First-principles data

NbRhCa<sub>2</sub>O<sub>6</sub> (P2<sub>1</sub>/c) by r²SCAN => mass per unit volume 5.28 g/cm^3, ΔE vs. competing phases -1 meV atom⁻¹, atomisation energy per atom 5.99 eV atom⁻¹
2H-LiNbSe2 (P63/mmc) by r2SCAN+rVV10 => mass per unit volume 5.95 g/cm^3, atomisation energy per atom 4.70 eV atom⁻¹